Computed values

Formula & Space group & Method & Result \\
\hline
K3DyY2O6 & C2/m & r2SCAN & zz component of the Y electric-field-gradient tensor in its principal axis system 8.35 ×10²¹ V/m²; η$_{Q}$(Y) 0.00 \\
CdFe2I2Br6 & P-3 & r2SCAN+U+rVV10 & zz component of the Cd electric-field-gradient tensor in its principal axis system -0.177 ×10²¹ V/m²; η$_{Q}$(Cd) 0.00; zz component of the Fe electric-field-gradient tensor in its principal axis system -4.44 ×10²¹ V/m²; η$_{Q}$(Fe) 0.00; zz component of the I electric-field-gradient tensor in its principal axis system 22.5 ×10²¹ V/m²; η$_{Q}$(I) 0.00 \\
Ca$_{3}$ZnGa$_{3}$Ge$_{2}$ & P$\bar{6}$2m, #189 & r2SCAN & zz component of the Ge electric-field-gradient tensor in its principal axis system -15.6 ×10²¹ V/m²; η$_{Q}$(Ge) 0.00; magnitude of e²qQ/h at the Ge site 74.1 MHz; highest pure quadrupole resonance frequency of germanium 12.3 MHz \\
Ag3TcCl8 & C222 & r2SCAN+rVV10 & zz component of the Tc electric-field-gradient tensor in its principal axis system 2.92 ×10²¹ V/m²; η$_{Q}$(Tc) 0.24; magnitude of e²qQ/h at the Tc site 9.11 MHz; highest pure quadrupole resonance frequency of technetium 1.51 MHz \\
Ca2CoIn8 & P4/mmm & r2SCAN & zz component of the Ca electric-field-gradient tensor in its principal axis system 0.37 ×10²¹ V/m²; η$_{Q}$(Ca) 0.00; magnitude of e²qQ/h at the Ca site 0.366 MHz; highest pure quadrupole resonance frequency of calcium 0.078 MHz; zz component of the Co electric-field-gradient tensor in its principal axis system -0.27 ×10²¹ V/m²; η$_{Q}$(Co) 0.00 \\
orthorhombic Y2W3O12 & Pbcn & r2SCAN & zz component of the Y electric-field-gradient tensor in its principal axis system 1.93 ×10²¹ V/m²; η$_{Q}$(Y) 0.29 \\
MgAg$_{5}$In$_{2}$ & I4/mmm, #139 & r2SCAN & zz component of the Mg electric-field-gradient tensor in its principal axis system -0.14 ×10²¹ V/m²; η$_{Q}$(Mg) 0.00; magnitude of e²qQ/h at the Mg site 0.678 MHz; highest pure quadrupole resonance frequency of magnesium 0.203 MHz; zz component of the In electric-field-gradient tensor in its principal axis system -4.62 ×10²¹ V/m²; η$_{Q}$(In) 0.78 \\
CsYCdCl$_{6}$ & P312, #149 & r2SCAN+rVV10 & zz component of the Cs electric-field-gradient tensor in its principal axis system -4.42 ×10²¹ V/m²; η$_{Q}$(Cs) 0.00; magnitude of e²qQ/h at the Cs site 0.366 MHz; highest pure quadrupole resonance frequency of cesium 0.079 MHz; zz component of the Y electric-field-gradient tensor in its principal axis system -0.156 ×10²¹ V/m²; η$_{Q}$(Y) 0.00 \\
Fe14ZnAl & P4/mmm & r2SCAN & zz component of the Zn electric-field-gradient tensor in its principal axis system 0.47 ×10²¹ V/m²; η$_{Q}$(Zn) 0.00; magnitude of e²qQ/h at the Zn site 1.39 MHz; highest pure quadrupole resonance frequency of zinc 0.416 MHz; zz component of the Al electric-field-gradient tensor in its principal axis system 0.20 ×10²¹ V/m²; η$_{Q}$(Al) 0.00 \\
Mg$_{6}$PtGa & I4/mmm, #139 & r2SCAN & zz component of the Ga electric-field-gradient tensor in its principal axis system -2.20 ×10²¹ V/m²; η$_{Q}$(Ga) 0.00; magnitude of e²qQ/h at the Ga site 9.08 MHz; highest pure quadrupole resonance frequency of gallium 4.54 MHz \\
LaNi$_{2}$Zn$_{3}$ & P6/mmm, #191 & r2SCAN & zz component of the La electric-field-gradient tensor in its principal axis system 17.6 ×10²¹ V/m²; η$_{Q}$(La) 0.00; magnitude of e²qQ/h at the La site 87.8 MHz; highest pure quadrupole resonance frequency of lanthanum 18.8 MHz; zz component of the Ni electric-field-gradient tensor in its principal axis system 2.48 ×10²¹ V/m²; η$_{Q}$(Ni) 0.00 \\
tetragonal LaOF & P4/nmm & r2SCAN & zz component of the La electric-field-gradient tensor in its principal axis system 3.50 ×10²¹ V/m²; η$_{Q}$(La) 0.00; magnitude of e²qQ/h at the La site 17.5 MHz; highest pure quadrupole resonance frequency of lanthanum 3.74 MHz; zz component of the O electric-field-gradient tensor in its principal axis system 0.148 ×10²¹ V/m²; η$_{Q}$(O) 0.00 \\
Sr$_{4}$GeSi$_{3}$ & Pmm2, #25 & r2SCAN & zz component of the Ge electric-field-gradient tensor in its principal axis system -10.5 ×10²¹ V/m²; η$_{Q}$(Ge) 0.73; magnitude of e²qQ/h at the Ge site 49.7 MHz; highest pure quadrupole resonance frequency of germanium 7.92 MHz \\
La$_{6}$RhAu$_{3}$ & P2$_{1}$/c, #14 & r2SCAN & zz component of the Rh electric-field-gradient tensor in its principal axis system 6.87 ×10²¹ V/m²; η$_{Q}$(Rh) 0.38 \\
PtIn$_{2}$Bi$_{2}$Se$_{2}$ & C2/m, #12 & r2SCAN+rVV10 & zz component of the In electric-field-gradient tensor in its principal axis system -17.4 ×10²¹ V/m²; η$_{Q}$(In) 0.04; magnitude of e²qQ/h at the In site 326 MHz; highest pure quadrupole resonance frequency of indium 54.3 MHz; zz component of the Bi electric-field-gradient tensor in its principal axis system -36.6 ×10²¹ V/m²; η$_{Q}$(Bi) 0.82 \\
Y$_{2}$Rh$_{5}$CuSi$_{2}$ & P4/mbm, #127 & r2SCAN & zz component of the Si electric-field-gradient tensor in its principal axis system -1.20 ×10²¹ V/m²; η$_{Q}$(Si) 0.65 \\